{"formula": "Fe3Ni", "sg": "R-3m", "xc": "DFT-r2SCAN", "ΔE_hull [meV/atom]": 20, "cohesive energy per atom [eV per atom]": 4.71, "N(EF) [per eV per atom]": 0.52, "bare linear specific-heat coefficient γb [mJ/(mol K²)]": 4.92, "crystal density [g/cm^3]": 8.16}
{"formula": "ordered BaZn2In0.5Al1.5", "sg": "P-4m2", "xc": "DFT-r2SCAN", "ΔE_hull [meV/atom]": 52, "cohesive energy per atom [eV per atom]": 2.60, "N(EF) [per eV per atom]": 0.43, "bare linear specific-heat coefficient γb [mJ/(mol K²)]": 5.10, "crystal density [g/cm^3]": 5.23}
{"formula": "BaNiHfS3", "sg": "Cmcm", "xc": "DFT-r2SCAN", "ΔE_hull [meV/atom]": 54, "cohesive energy per atom [eV per atom]": 5.38, "N(EF) [per eV per atom]": 0.09, "bare linear specific-heat coefficient γb [mJ/(mol K²)]": 1.26, "crystal density [g/cm^3]": 6.39, "E_form (SOC) [eV per atom]": -1.727}
{"formula": "Ti3GeC2", "sg": "P63/mmc", "xc": "DFT-r2SCAN", "ΔE_hull [meV/atom]": 0.0, "cohesive energy per atom [eV per atom]": 6.48, "N(EF) [per eV per atom]": 0.33, "bare linear specific-heat coefficient γb [mJ/(mol K²)]": 4.62, "crystal density [g/cm^3]": 5.42, "observed": "Sommerfeld coefficient = 6.42 mJ/(mol K²) (MAX phase, low-temperature heat capacity), density = 5.55 g/cm³ (theoretical density from lattice parameters)"}
{"formula": "Sc12MgCo5", "sg": "Immm", "xc": "DFT-r2SCAN", "ΔE_hull [meV/atom]": 48, "cohesive energy per atom [eV per atom]": 4.23, "N(EF) [per eV per atom]": 0.82, "bare linear specific-heat coefficient γb [mJ/(mol K²)]": 34.7, "crystal density [g/cm^3]": 4.01}
{"formula": "FePd4Ag2", "sg": "R-3m", "xc": "DFT-r2SCAN", "ΔE_hull [meV/atom]": 63, "cohesive energy per atom [eV per atom]": 3.89, "N(EF) [per eV per atom]": 0.61, "bare linear specific-heat coefficient γb [mJ/(mol K²)]": 10.01, "crystal density [g/cm^3]": 10.87}
{"formula": "La6FeAu2", "sg": "P21/c", "xc": "DFT-r2SCAN", "ΔE_hull [meV/atom]": 100, "cohesive energy per atom [eV per atom]": 4.22, "N(EF) [per eV per atom]": 1.03, "bare linear specific-heat coefficient γb [mJ/(mol K²)]": 21.87, "crystal density [g/cm^3]": 7.58, "E_form (SOC) [eV per atom]": -0.335}
{"formula": "ScZr4N4", "sg": "I4/m", "xc": "DFT-r2SCAN", "ΔE_hull [meV/atom]": 45, "cohesive energy per atom [eV per atom]": 6.89, "N(EF) [per eV per atom]": 0.37, "bare linear specific-heat coefficient γb [mJ/(mol K²)]": 7.74, "crystal density [g/cm^3]": 6.41}